When ZrNi4Zn2Ge (P4/mmm) is calculated with hybrid DFT (HSE06), the cell volume is 103.9 Å³ and the number of formula units Z is 1. When Ba2SrCl6 (I4/mmm) is calculated with r²SCAN+rVV10, the unit cell volume (18 atoms) is 555.3 Å³ and the volume per atom is 30.85 Å³. When trigonal WMoN₂ (P-3m1) is calculated with DFT (PBE), the unit cell volume is 40.65 Å³ and the number of formula units Z is 1. When triclinic ordered BaTeSe₀.₅S₀.₅ (P1) is calculated with hybrid DFT (HSE06), the volume of the conventional unit cell is 221.3 Å³ and the number of atoms in the cell is 6. We ran r²SCAN+U on monoclinic Na₂Mn₂CrO₆ (C2) and found that its unit-cell volume (Z = 2) is 244.2 Å³. When rhombohedral FePd (R-3m) is calculated with DFT (r2SCAN), the conventional cell volume (hexagonal axes, 6 atoms) is 82.62 Å³. We ran hybrid DFT (HSE06) on fluorite CeO₂ and found that its volume of the conventional unit cell is 157.0 Å³, its number of atoms in the cell is 12 and its volume per atom is 13.08 Å³. We ran MACE-MPA-0 (machine-learned potential) on CuGaO2 (P3m1) and found that its unit cell volume (Z = 1) is 50.66 Å³. We ran rMS-RPBEl on Al2Se3 (I41md) and found that its unit-cell volume (20 atoms) is 583.9 Å³. When rhombohedral NbRu₃Si₄ (R3) is calculated with DFT (r2SCAN), the conventional cell volume (hexagonal axes) is 327.8 Å³ and the number of atoms in the cell is 24. We ran optPBE-vdW on NbWMo2Si8 (Pmmm) and found that its volume of the conventional unit cell is 169.5 Å³ and its number of formula units Z is 1. When orthorhombic KTlLa₄O₄Te₃ (Cmmm) is calculated with DFT (PBEsol), the volume of the unit cell is 1257 Å³, the number of formula units Z is 4 and the volume per atom is 24.18 Å³. When 2H-LiNbS₂ is calculated with DFT (r2SCAN), the cell volume V (8 atoms) is 127.8 Å³ and the volume per atom is 15.97 Å³. When orthorhombic Mo₂Pb₃Sb (Fmm2) is calculated with DFT (r2SCAN), the unit-cell volume is 533.8 Å³, the number of atoms in the cell is 24 and the volume per atom is 22.24 Å³. When ScAgGa (P-6m2) is calculated with hybrid DFT (HSE06), the unit cell volume (Z = 1) is 55.84 Å³. When cubic LiAgZnIn (F-43m) is calculated with PET-OMAD-S (machine-learned potential), the conventional cell volume (16 atoms) is 265.4 Å³ and the volume per atom is 16.59 Å³. When hexagonal Ta₃SnS₆ (P6₃/mcm) is calculated with DFT (LDA), the unit cell volume is 401.0 Å³ and the number of atoms in the cell is 20. When Ti2Pt2InSb (I-42d) is calculated with MACE-MPA-0 (machine-learned potential), the unit cell volume (24 atoms) is 483.1 Å³ and the volume per atom is 20.13 Å³. When PbHfSi2O8 (Imm2) is calculated with SevenNet-0+D3(BJ) (machine-learned potential), the conventional cell volume (Z = 2) is 251.3 Å³ and the volume per atom is 10.47 Å³. When orthorhombic InGaPSb (Pmm2) is calculated with DFT (PBEsol), the volume of the unit cell is 107.4 Å³, the number of formula units Z is 1 and the volume per atom is 26.84 Å³. We ran PBE+D3(BJ) on trigonal Bi₅AsSe₄Te₅ (P3m1) and found that its conventional cell volume (15 atoms) is 449.0 Å³ and its volume per atom is 29.93 Å³. We ran DFT (PBEsol) on tetragonal MnIn (P4/mmm) and found that its volume of the conventional unit cell is 32.53 Å³, its number of atoms in the cell is 2 and its volume per atom is 16.27 Å³. When MnP-type FeAs (Pnma) is calculated with MACE-MPA-0 (machine-learned potential), the volume of the conventional unit cell is 105.5 Å³ and the number of formula units Z is 4. When rhombohedral Hg₄ZnSe₂Te₃ (R3m) is calculated with DFT (LDA), the conventional cell volume (hexagonal axes) is 908.3 Å³ and the number of formula units Z is 3.